DFT results

Crystal, Symmetry, Functional, Np spin moment magnitude (with SOC) [μ_B]
orthorhombic NpBPO, #26, DFT-r2SCAN, 3.21